Compound & Symmetry & Method & Remark & Result \\
\hline
TaBeB & I41md & DFT (r2SCAN) & - & total magnetic moment 0.00 μB per formula unit \\
Mg$_4$CdV$_3$F$_{16}$ & Imm2, orthorhombic & r2SCAN+U & the magnetic order is undecided & net magnetic moment per f.u. 3.00 Bohr magnetons \\
Ti3Co5Ga3 & P3m1 & DFT (PBE) & - & net moment 0.00 μB/formula unit \\
LaFe2Si & C2/m & DFT (PBEsol) & doubtful: it relaxed to a cell whose proportions differ from the given one's by over 8%; another spin order may be lower & magnetic moment 2.41 μB per formula unit \\
K$_3$BiCl$_6$ & P4$_2$/m, tetragonal & r2SCAN+rVV10 & - & magnetic moment 0.00 μB per formula unit \\
LaI$_2$ & P2$_1$/m, monoclinic & r2SCAN+rVV10 & - & total spin moment 0.00 μB per formula unit \\
PSBr & Ama2, orthorhombic & optB86b-vdW & - & magnetic moment per formula unit 0.00 μB \\
Mg3Rh4Al & Im-3m & DFT (PBEsol) & - & magnetic moment 0.00 μB per formula unit \\